According to r2SCAN, Ca2AuGe (P4/mmm) has a 5d-projected electron count per Au site in the occupied bands of 9.8, a band center ε_5d − E_F of occupied Au states of -4.43 eV, a 4s-projected electron count per Ge site in the occupied bands of 1.8, a band center ε_4s − E_F of occupied Ge states of -7.95 eV, a 4p-projected electron count per Ge site in the occupied bands of 3.8 and a band center ε_4p − E_F of occupied Ge states of -1.57 eV.
At the r²SCAN+rVV10 level, the Cu (110)/single-layer ZrS2 contact shows a W_ad (unrelaxed) of 1.314 J/m^2, a vertical separation d_z at the interface of 1.99 angstrom, a contact work function of 4.513 eV and a shift of the vacuum level caused by the 2D overlayer of 0.730 eV.
At the r2SCAN level, Zr3ScV4Ge4 (I4mm) shows a lowest optical-branch frequency at the BZ center (negative for an imaginary mode) of 119.7 cm⁻¹.
According to r²SCAN + SOC, orthorhombic In4S3 (indium sulfide) (No. 58) (remark: The undoped crystal's own electrons and holes change the coefficient by 10 μV/K or more up to 10¹⁸ per cm³ at 900 K, and the second set's often at heavier doping and lower temperature too. Those values hang on the gap, and on giving electrons and holes the same relaxation time. r2SCAN usually makes a gap too narrow. HSE06 gives these bands a gap of 1.03 eV) has an intrinsic σ/τ along the a axis at 600 K of 0.0019 ×10¹⁸ per Ω m s, an intrinsic σ/τ along the a axis at 900 K of 0.044 ×10¹⁸ per Ω m s, a conductivity-to-relaxation-time ratio (undoped, b direction, 600 K) of 0.0025 ×10¹⁸ per Ω m s, a conductivity-to-relaxation-time ratio (undoped, b direction, 900 K) of 0.056 ×10¹⁸ per Ω m s, an intrinsic c-axis conductivity normalised by the relaxation time τ at 600 K of 0.0014 ×10¹⁸ per Ω m s and an intrinsic c-axis conductivity normalised by the relaxation time τ at 900 K of 0.034 ×10¹⁸ per Ω m s.
At the r²SCAN+rVV10 with HSE06 band edges level, a substitutional N impurity at the Se site in monoclinic ordered SrSe0.25S0.75 (No. 12) shows a number of unpaired electrons per defect of charge +1 of 2, a number of unpaired electrons per defect of charge 0 of 1 and a number of unpaired electrons per defect of charge -1 of 0.00.
According to r2SCAN, orthorhombic Sr3In9Ge2 (strontium indium germanide) (No. 71) has a N_4d(E_F) of Sr in states/(eV·Sr atom) of 0.28, a N_5s(E_F) of In in states/(eV·In atom) of 0.079, a N_5p(E_F) of In in states/(eV·In atom) of 0.24, a N_4s(E_F) of Ge in states/(eV·Ge atom) of 0.050 and a N_4p(E_F) of Ge in states/(eV·Ge atom) of 0.35.
At the HSE06 with r²SCAN's spin-orbit shift level, monolayer CF stacked on monolayer PtTe2 shows a calculated E_g(PtTe2) of 0.646 eV and a calculated E_g(CF) of 4.91 eV.
At the r2SCAN level, monoclinic InTi2O5 (indium titanium oxide) (No. 12) shows a D_calc of 4.81 g/cm³.
According to rev-vdW-DF2, a substitutional Sb impurity at the Pd site in delta-Pd2Al3 (1-in-12 replacement) has a mean density of states in a window of roughly ±0.4 eV centred on E_F of 0.222 states/eV per atom.
At the r²SCAN with HSE06 band edges level, a vacant O site in monoclinic RbZn4(BO3)3 (No. 13) (4g (0.04, 0.25, 0.89)) (remark: further charges may be stable) shows a (2+/0) charge transition level above the VBM of 2.09 eV and a (2+/0) charge transition level below the CBM of 2.67 eV.
According to r2SCAN, tetragonal intermetallic CaLaRh2 (No. 123) has a ⟨q_Bader⟩(Ca) of 1.29 e, a ⟨q_Bader⟩(La) of 1.26 e and a ⟨q_Bader⟩(Rh) of -1.28 e.
At the r²SCAN+rVV10 level, BaCaPdAl (R3m) shows a worst-axis resistivity scaling figure of merit ρ_0 × λ of 41.1 ×10⁻¹⁶ Ω m² and a current spin polarisation P of -13 %.
At the r2SCAN level, monoclinic Pd5Te2 (palladium telluride) (No. 12) shows a worst-axis resistivity scaling figure of merit ρ_0 × λ of 22.3 ×10⁻¹⁶ Ω m².
At the r2SCAN level, CaY2Ni4Ga2 (C2/m) shows a 4d-projected electron count per Y site in the occupied bands of 2.1, a band center ε_4d − E_F of occupied Y states of -2.18 eV, a 3d-projected electron count per Ni site in the occupied bands of 8.9, a band center ε_3d − E_F of occupied Ni states of -1.88 eV, a 4s-projected electron count per Ga site in the occupied bands of 1.3 and a band center ε_4s − E_F of occupied Ga states of -7.03 eV.
At the PET-OMAD-S (machine-learned potential) level, tetragonal intermetallic TiZrBi (No. 139) shows a lowest optical-branch frequency at the BZ center (negative for an imaginary mode) of 67.32 cm⁻¹.
At the r²SCAN+U level, Mn(AsF6)2 (I-42d) shows an electron density-of-states effective mass of 0.91 m0, a N_c at room temperature of 2.2e+19 cm^-3, an energy difference from the first conduction band to the next with the same spin of 0.71 eV, a hole DOS mass m_dh of 20 m0, an effective density of states at the valence band edge at room temperature of 2.2e+21 cm^-3 and a ΔE to next VB (same spin) of 0.32 eV.
At the r²SCAN+rVV10 with HSE06 band edges level, a substitutional Br impurity at the Se site in tetragonal SiSe2 (No. 122) (at the defect's most favorable μ limit) shows an energy of defect formation with the Fermi level at the gap centre of 1.34 eV.
According to r²SCAN+rVV10, monoclinic NH4SbCl6 (No. 15) has an electron density-of-states effective mass of 2.2 m0, a N_c at room temperature of 8.3e+19 cm^-3, an energy offset of the second conduction band from the first of 0.05 eV, a hole effective mass of 6.7 m0, a hole DOS mass m_dh of 9.3 m0 and an effective density of states at the valence band edge at room temperature of 7.2e+20 cm^-3.
At the HSE06 level, mullite-type LaMn2O5 shows a calculated min. direct gap of 3.20 eV.
At the r²SCAN+rVV10 level, C12H10CdN2O4 (I4122) shows an E_f of -0.31 eV/atom.
According to r2SCAN, trigonal Y2N (yttrium nitride) (No. 164) has a D_calc of 5.03 g/cm³, a cohesive energy E_c of 5.59 eV/atom and a density of states at the Fermi level of 0.418 per eV per atom.
According to r²SCAN+rVV10, C4H14Br4N2Sn (P21/c) has an electron effective mass in a direction tilted 16 degrees from the perpendicular to the ab plane of 1.3 m0, an electron effective mass along [010] of 2.8 m0 and an electron effective mass at 16° from the a axis of 2.9 m0.
At the r2SCAN level, orthorhombic Al2Ge2O7 (No. 43) shows a bulk elastic modulus of 144 GPa.
At the r²SCAN+U level, monoclinic BaTi6O12 (barium titanium oxide) (No. 12) (remark: has imaginary modes; may be too low, without LO-TO splitting) shows an ω_max of 818 cm⁻¹.